MgPt2 [P-62m] / r²SCAN / unit cell volume (6 atoms): 92.60 Å³ / volume per atom: 15.43 Å³
C12H10CoN4O6V2 [P-1] / r2SCAN+rVV10 / volume of the conventional unit cell (70 atoms): 716.1 Å³ / volume per atom: 10.23 Å³
Ba2MgAu4Sn3 [P-4m2] / r²SCAN / volume of the unit cell (Z = 1): 259.0 Å³
hexagonal lanthanum(III) chloride / GGA-PBE / unit-cell volume: 219.2 Å³ / number of formula units Z: 2 / volume per atom: 27.40 Å³
MoW2Rh5 [Amm2] / HISS+SOC / conventional cell volume (Z = 2): 223.5 Å³ / volume per atom: 13.97 Å³
C15 ZrCo2 [Fd-3m] / vdW-DF2 / unit cell volume: 349.2 Å³ / number of atoms in the cell: 24 / volume per atom: 14.55 Å³
Ta5Mo4Ni [P4/mmm] / GGA-PBEsol / volume of the conventional unit cell (10 atoms): 159.1 Å³ / volume per atom: 15.91 Å³
Mg3Al2O6 [C2/m] / r²SCAN / cell volume (Z = 2): 202.6 Å³